DFT results

formula & symmetry & system & functional & formation energy with Fermi level at valence band top (charge +1) [eV] & formation energy with Fermi level at valence band top (charge 0) [eV] \\
\hline
Al2 C1 S1 & I-42d & Si atom occupying an Al lattice site, in the growth limit that most favours this defect & r2SCAN with HSE06 band edges & -0.87 & 1.61 \\